DFT results

crystal  symmetry  theory  result
CsGeO6Cl  P312  DFT (r2SCAN)  cell volume V (9 atoms) 132.9 Å³
CsCl-type ScAg  -  revPBE  cell volume V 41.71 Å³; number of atoms in the cell 2
PdPtFe2  Pmmm  EAM (force field)  cell volume V 52.01 Å³; number of atoms in the cell 4; volume per atom 13.00 Å³
cubic zinc hexafluorozirconate  -  PW91  cell volume V 534.1 Å³; number of atoms in the cell 32
Cd4Be3SeTe6  Cm  PBE+D3  cell volume V (Z = 2) 785.2 Å³
AlCu2Mo  P4/mmm  PET-OMat-S (machine-learned potential)  cell volume V 53.32 Å³; number of atoms in the cell 4; volume per atom 13.33 Å³
CoZr2  I4/mcm  PET-OMat-S (machine-learned potential)  cell volume V (12 atoms) 222.0 Å³
MoV8  I4/mmm  SevenNet-0 (machine-learned potential)  cell volume V (18 atoms) 247.5 Å³
tetragonal germanium dioxide  -  DFT-PBEsol  cell volume V (Z = 2) 58.71 Å³
tetragonal BiOCl  P4/nmm  PET-MAD-S 1.6+D3(BJ) (machine-learned potential)  cell volume V 111.2 Å³; number of atoms in the cell 6
ScZrInGa  P4mm  DFT-PBEsol  cell volume V (4 atoms) 78.66 Å³
monoclinic zirconia  P21/c  DFT-PBE  cell volume V (12 atoms) 144.4 Å³
Be2LiNaP2  P-3m1  LC-ωPBE  cell volume V 90.80 Å³; number of formula units Z 1
LuSrBaAsO6  F-43m  DFT-PBEsol  cell volume V 520.4 Å³; number of formula units Z 4
FeB-type HfSi  Pnma  DFT-PBE  cell volume V (Z = 4) 137.9 Å³
Th3Na4Te8  R-3m  r²SCAN+rVV10  cell volume V (hexagonal axes) 1553 Å³; number of formula units Z 3; volume per atom 34.51 Å³
Cd4Mg4S5Se3  R3m  DFT-PBEsol  cell volume V (hexagonal axes, 48 atoms) 1199 Å³
AgCsSe  P4/nmm  r²SCAN+SOC  cell volume V (Z = 2) 185.2 Å³
claudetite (arsenic trioxide)  P21/c  MACE-MPA-0+D3(BJ) (machine-learned potential)  cell volume V (Z = 4) 330.9 Å³
BeErSi  P63/mmc  DFT (r2SCAN)  cell volume V 101.6 Å³; number of formula units Z 2
BiCuCs2Cl6  P4/mmm  DFT-PBEsol  cell volume V (Z = 1) 289.7 Å³
Ir5Co  Amm2  DFT (r2SCAN)  cell volume V (12 atoms) 165.7 Å³
CdAu2GeSeSTe2  Cm  DFT (r2SCAN)  cell volume V (Z = 2) 440.1 Å³
ScClBr2  C2/m  r²SCAN+rVV10  cell volume V 464.8 Å³; number of formula units Z 4; volume per atom 29.05 Å³
AlHf2  P-62m  DFT-PBEsol  cell volume V (6 atoms) 118.7 Å³; volume per atom 19.79 Å³
GaPGeS  P3m1  rVV10  cell volume V 90.36 Å³; number of atoms in the cell 4
Cu3Ni4Hf2  C2/m  DFT (r2SCAN)  cell volume V 232.0 Å³; number of formula units Z 2
HfCuPb  Pnma  DFT-PBEsol  cell volume V 227.4 Å³; number of formula units Z 4
SnSiC2  Pmm2  rev-vdW-DF2  cell volume V (4 atoms) 59.94 Å³
SnCd2LaGe  I4mm  r²SCAN-L  cell volume V (Z = 2) 254.3 Å³
Ga2Cu2ZrY  P-6m2  DFT (r2SCAN)  cell volume V (6 atoms) 107.3 Å³
BiSbS3  Cm  PET-OMAD-S+D3(BJ) (machine-learned potential)  cell volume V 445.0 Å³; number of formula units Z 4